Calculated properties

[GGA-PBEsol] TaRu [P4/nmm, No. 129]: energy of formation = -0.1 eV per atom
[r2SCAN+rVV10] K3SmAs2S8 [C2/c, No. 15]: energy of formation = -1.1 eV per atom
[GGA-PBEsol] Pt2SeS [Fmmm, No. 69]: energy of formation = -0.3 eV per atom
[r2SCAN+rVV10] Fr2NaAt [P4/mmm, No. 123]: energy of formation = -0.7 eV per atom